Calculated properties

formula, space group, functional, result
monoclinic Cu₂GeSe₃, Cc, MACE-MPA-0+D3(BJ) (machine-learned potential), conventional cell volume 508.8 Å³; number of atoms in the cell 24; volume per atom 21.20 Å³
cubic HgPd₂Ag, Fm-3m, r²SCAN, cell volume V (Z = 4) 268.1 Å³
(PCl3)(POBr3), P-1, r²SCAN+D4, unit-cell volume 520.4 Å³; number of formula units Z 2; volume per atom 28.91 Å³
HfVO4, P21/c, r²SCAN+U, volume of the unit cell 262.1 Å³; number of formula units Z 4; volume per atom 10.92 Å³
monoclinic Pt₃IrSi₂, Cm, r²SCAN+rVV10, unit cell volume 179.9 Å³; number of formula units Z 2
cubic Pb₂SiGeO₆, Fm-3m, GGA-PBEsol, conventional cell volume 429.0 Å³; number of formula units Z 4; volume per atom 10.72 Å³
tetragonal CaYbAs, I4/mmm, r²SCAN+rVV10, unit-cell volume 310.6 Å³; number of formula units Z 4
Ti4Ag9C3, P2/m, GGA-PBEsol, volume of the conventional unit cell 928.0 Å³; number of atoms in the cell 64; volume per atom 14.50 Å³